DFT results

When SnGeSi2H2 in P3m1 is calculated with r2SCAN+rVV10, the unit-cell volume (6 atoms) is 111.6 Å³.
We ran r2SCAN meta-GGA on Zr2MoTc3 in R-3m and found that its unit cell volume (hexagonal axes) is 311.4 Å³ and its number of formula units Z is 3.
We ran r2SCAN meta-GGA on ZrFe2Si2 in I4/mmm and found that its volume of the conventional unit cell is 142.4 Å³ and its number of atoms in the cell is 10.
We ran PET-MAD-S 1.6 (machine-learned potential) on ScAu8Ag2 in C2/m and found that its cell volume is 391.9 Å³ and its number of formula units Z is 2.
When ScNiCuAl in P-3m1 is calculated with r2SCAN meta-GGA, the conventional cell volume is 118.5 Å³ and the number of atoms in the cell is 8.
When HfAg2 in P4/nmm is calculated with OFR2, the volume of the unit cell (6 atoms) is 110.5 Å³.
When Y6AlGaN2 in Fm-3m is calculated with r2SCAN+SOC, the volume of the unit cell (40 atoms) is 858.8 Å³.
When MgZn3O4 in Cmmm is calculated with rigid-ion Morse (force field), the conventional cell volume is 146.7 Å³ and the number of atoms in the cell is 16.
We ran r2SCAN meta-GGA on Si3Bi4 in P-43m and found that its volume of the unit cell (7 atoms) is 219.3 Å³.
We ran vdW-DF-cx on cubic SrSnO3 in Pm-3m and found that its volume of the unit cell is 68.47 Å³ and its number of atoms in the cell is 5.
When SiO2 in Pna21 is calculated with DFT-LDA, the unit-cell volume is 172.9 Å³ and the number of formula units Z is 4.
When SrCaIn2Al2Se8 in P422 is calculated with PET-MAD-S 1.6+D3(BJ) (machine-learned potential), the unit cell volume (14 atoms) is 382.8 Å³ and the volume per atom is 27.34 Å³.
We ran r2SCAN+rVV10 on Ru2CoNiAl4 in P4mm and found that its unit cell volume (8 atoms) is 99.05 Å³.
When CaSrGe in F-43m is calculated with BLYP+D3, the volume of the conventional unit cell (12 atoms) is 397.4 Å³ and the volume per atom is 33.11 Å³.
When H14SiC4N2F6 in P-1 is calculated with r2SCAN+rVV10, the cell volume is 212.2 Å³ and the number of formula units Z is 1.
We ran r2SCAN meta-GGA on CaNi4Si2 in I4/mcm and found that its volume of the conventional unit cell is 373.0 Å³, its number of formula units Z is 4 and its volume per atom is 13.32 Å³.
We ran r2SCAN meta-GGA on CsRbHgTe in I-4m2 and found that its unit cell volume is 343.5 Å³, its number of formula units Z is 2 and its volume per atom is 42.94 Å³.
When Sc3Zr3In2 in R-3m is calculated with r2SCAN meta-GGA, the conventional cell volume (hexagonal axes) is 542.6 Å³ and the number of atoms in the cell is 24.
We ran r2SCAN meta-GGA on ThCo2H6 in P6/mmm and found that its unit-cell volume (9 atoms) is 71.37 Å³.
We ran HSE06 hybrid DFT on PdAgZnAl in F-43m and found that its volume of the unit cell (Z = 4) is 240.8 Å³.
When Cu4Zn2Si2Te7Se in P1 is calculated with HSE06 hybrid DFT, the unit-cell volume is 419.1 Å³ and the number of formula units Z is 1.
We ran SevenNet-0 (machine-learned potential) on HfZrO4 in Pc and found that its conventional cell volume is 138.0 Å³ and its number of atoms in the cell is 12.
When ThTi2Fe9 in R-3m is calculated with r2SCAN meta-GGA, the volume of the conventional unit cell (hexagonal axes, Z = 3) is 512.3 Å³ and the volume per atom is 14.23 Å³.
We ran DFT-LDA on NbTa2MoC4 in Cmm2 and found that its volume of the unit cell is 173.7 Å³, its number of atoms in the cell is 16 and its volume per atom is 10.86 Å³.
When In2O3 in R-3 is calculated with SevenNet-0 (machine-learned potential), the unit-cell volume (hexagonal axes, Z = 6) is 422.2 Å³.
When YZn4In in Cmmm is calculated with r2SCAN meta-GGA, the unit cell volume is 219.1 Å³ and the number of atoms in the cell is 12.
We ran r2SCAN meta-GGA on Y4SiS3 in I4/mmm and found that its volume of the unit cell is 355.0 Å³ and its number of atoms in the cell is 16.
When HgAlS2 in P-1 is calculated with r2SCAN+rVV10, the unit cell volume (Z = 8) is 733.8 Å³.
We ran HSE12+SOC on PdNi2B in Cmcm (remark: doubtful: it relaxed to a cell whose proportions differ from the given one's by over 8%) and found that its cell volume V (Z = 4) is 163.9 Å³.
When Pt3S4O2 in R3 is calculated with DFT-LDA (remark: doubtful: it relaxed to a cell whose proportions differ from the given one's by over 8%), the cell volume V (hexagonal axes) is 395.2 Å³, the number of atoms in the cell is 27 and the volume per atom is 14.64 Å³.
When K2Na3B3 in P-3m1 is calculated with r2SCAN meta-GGA, the cell volume V (Z = 2) is 559.5 Å³.
We ran HSE06 hybrid DFT on LiScTe2 in P3m1 and found that its cell volume is 113.3 Å³ and its number of formula units Z is 1.